r2SCAN predicts that orthorhombic Co3Zn10 in Fmm2, no. 42 has a Co 3d partial density of states at the Fermi level per eV per Co atom of 0.81 and a Zn 3d partial density of states at the Fermi level per eV per Zn atom of 0.006.
r2SCAN gives cubic Ga16Pt7Ti6 in Fm-3m, no. 225 a Ti 3d partial density of states at the Fermi level per eV per Ti atom of 0.99, a Pt 5d partial density of states at the Fermi level per eV per Pt atom of 0.16, a Ga 4s partial density of states at the Fermi level per eV per Ga atom of 0.031 and a Ga 4p partial density of states at the Fermi level per eV per Ga atom of 0.14.
r2SCAN+rVV10 gives tetragonal CaK8Te6 in I-42m, no. 121 a Ca 3d partial density of states at the Fermi level per eV per Ca atom of 0.072, a Te 5s partial density of states at the Fermi level per eV per Te atom of 0.001 and a Te 5p partial density of states at the Fermi level per eV per Te atom of 0.65.
r2SCAN predicts that tetragonal Co4Ga5Pt in P4/mmm, no. 123 has a Co 3d partial density of states at the Fermi level per eV per Co atom of 0.47, a Pt 5d partial density of states at the Fermi level per eV per Pt atom of 0.38, a Ga 4s partial density of states at the Fermi level per eV per Ga atom of 0.020 and a Ga 4p partial density of states at the Fermi level per eV per Ga atom of 0.14.
r2SCAN gives LaScCu10 in Pmmm a La 5d partial density of states at the Fermi level per eV per La atom of 1.13, a La 4f partial density of states at the Fermi level per eV per La atom of 0.097, a Sc 3d partial density of states at the Fermi level per eV per Sc atom of 1.20 and a Cu 3d partial density of states at the Fermi level per eV per Cu atom of 0.14.
r2SCAN predicts that hexagonal Ca2CdMg3 in P63/mmc, no. 194 has a Ca 3d partial density of states at the Fermi level per eV per Ca atom of 0.63 and a Cd 4d partial density of states at the Fermi level per eV per Cd atom of 0.005.
r2SCAN predicts that trigonal Rh3Sc2Sn in P-3m1, no. 164 has a Sc 3d partial density of states at the Fermi level per eV per Sc atom of 0.32, a Rh 4d partial density of states at the Fermi level per eV per Rh atom of 0.66, a Sn 5s partial density of states at the Fermi level per eV per Sn atom of 0.021 and a Sn 5p partial density of states at the Fermi level per eV per Sn atom of 0.46.
r2SCAN predicts that La3Rh2CuIn3 in P-62m has a La 5d partial density of states at the Fermi level per eV per La atom of 0.67, a La 4f partial density of states at the Fermi level per eV per La atom of 0.099, a Rh 4d partial density of states at the Fermi level per eV per Rh atom of 0.39, a Cu 3d partial density of states at the Fermi level per eV per Cu atom of 0.099, an In 5s partial density of states at the Fermi level per eV per In atom of 0.036 and an In 5p partial density of states at the Fermi level per eV per In atom of 0.65.
r2SCAN predicts that MgTiAuZn in F-43m has a Ti 3d partial density of states at the Fermi level per eV per Ti atom of 1.36, an Au 5d partial density of states at the Fermi level per eV per Au atom of 0.13 and a Zn 3d partial density of states at the Fermi level per eV per Zn atom of 0.009.
r2SCAN gives PdPt6Zn in P4/mmm a Pd 4d partial density of states at the Fermi level per eV per Pd atom of 0.87, a Pt 5d partial density of states at the Fermi level per eV per Pt atom of 1.03 and a Zn 3d partial density of states at the Fermi level per eV per Zn atom of 0.012.
r2SCAN predicts that tetragonal CoFeNi2 in I4/mmm, no. 139 has a Fe 3d partial density of states at the Fermi level per eV per Fe atom of 0.27, a Co 3d partial density of states at the Fermi level per eV per Co atom of 0.87 and a Ni 3d partial density of states at the Fermi level per eV per Ni atom of 0.40.
r2SCAN+U predicts that tetragonal BaCo2GdO5 in P4/mmm, no. 123 has a Ba 5d partial density of states at the Fermi level per eV per Ba atom of 0.004, a Gd 5d partial density of states at the Fermi level per eV per Gd atom of 0.008, a Gd 4f partial density of states at the Fermi level per eV per Gd atom of 0.006, a Co 3d partial density of states at the Fermi level per eV per Co atom of 0.18 and an O 2p partial density of states at the Fermi level per eV per O atom of 0.099.